DFT results

| Formula | Space group | Theory | Result |
|---|---|---|---|
| Ta2RuB2 | P4/mnc | r²SCAN | ħω_p 3.16 eV; RMS Fermi velocity 3.27 ×10⁵ m/s; figure of merit ρ$_{0λ}$ 17.4 ×10⁻¹⁶ Ω m²; ω$_p$,min 3.00 eV; largest principal value of ω$_p$ 3.46 eV; resistivity scaling figure of merit ρλ for the best axis 14.3 ×10⁻¹⁶ Ω m² |
| Mg$_2$Zn$_{15}$Ga$_2$ | R$\bar{3}$m, no. 166 | r²SCAN | mean Mg Bader volume 7.2 Å3; mean Zn Bader volume 16.2 Å3; mean Ga Bader volume 18.4 Å3 |
| Sr$_3$ZnAl$_3$Si$_2$ | P$\bar{6}$2m, no. 189 | r²SCAN | ρ$_{ph}$(300 K) in the ab plane 137.3 uOhm cm; e-ph resistivity at 300 K (I ∥ c) 71.37 uOhm cm; EPC constant λ 1.066; electron MFP at 300 K 3.431 nm |
| ThNiSi | I4$_1$md, no. 109 | PBEsol+SOC | superconducting energy gap 0.40 meV; relative spread of SC gap values 18 %; London penetration depth λ$_L$ 88 nm; superconducting coherence length 80 nm; phonon-enhanced Sommerfeld coefficient 11 mJ/(K² mol of formula units); Fermi-level density of states g(E$_F$) summed over spin 0.95 per eV per atom |